Crystal & Space group & Theory & Remark & Result \\
\hline
CdHg2Zn3O6 & Cm & PBE+D3 & - & volume of the conventional unit cell (Z = 2) 353.5 Å³; volume per atom 14.73 Å³ \\
Mg3Pt5O8 & P-4m2 & r2SCAN & - & volume of the conventional unit cell 187.5 Å³; number of formula units Z 1 \\
ordered Sn0.5Ge0.5 & F-43m & r2SCAN & - & volume of the conventional unit cell 230.2 Å³; number of atoms in the cell 8 \\
CsRhSe2 & R-3m & PBEsol & - & volume of the conventional unit cell (hexagonal axes) 295.5 Å³; number of atoms in the cell 12 \\
Pd2CuAl & Fmmm & PBEsol & - & volume of the conventional unit cell (Z = 4) 214.4 Å³; volume per atom 13.40 Å³ \\
NiCu2Sn & P-6m2 & r2SCAN & - & volume of the conventional unit cell (Z = 1) 62.87 Å³; volume per atom 15.72 Å³ \\
Nb8CuNi3Ag12 & R-3m & BEEF-vdW & doubtful & volume of the conventional unit cell (hexagonal axes, 72 atoms) 1248 Å³; volume per atom 17.33 Å³ \\
CsScZnF6 & P312 & optB88-vdW & - & volume of the conventional unit cell 162.2 Å³; number of atoms in the cell 9; volume per atom 18.03 Å³ \\
CdCoSe2 & P-4m2 & r2SCAN+rVV10 & not the ground state & volume of the conventional unit cell 93.98 Å³; number of formula units Z 1 \\
W9Tc11Zn3Si37 & P4mm & r2SCAN & - & volume of the conventional unit cell (60 atoms) 789.6 Å³; volume per atom 13.16 Å³ \\
Cs2BaP4O12 & I-4 & r2SCAN & - & volume of the conventional unit cell (Z = 2) 685.9 Å³ \\
Sc4AgAl3 & Pmmm & PET-OMAD-S (machine-learned potential) & - & volume of the conventional unit cell (8 atoms) 151.8 Å³ \\
TiZrAg & I4mm & LDA & - & volume of the conventional unit cell 108.0 Å³; number of formula units Z 2 \\
Al3NbN4 & P63/mmc & r2SCAN & - & volume of the conventional unit cell (16 atoms) 141.8 Å³ \\
CsCl-type SiRu & Pm-3m & revTPSS & - & volume of the conventional unit cell 24.73 Å³; number of atoms in the cell 2 \\
YAg3Cl7 & Cm & r2SCAN+rVV10 & - & volume of the conventional unit cell (22 atoms) 554.0 Å³; volume per atom 25.18 Å³ \\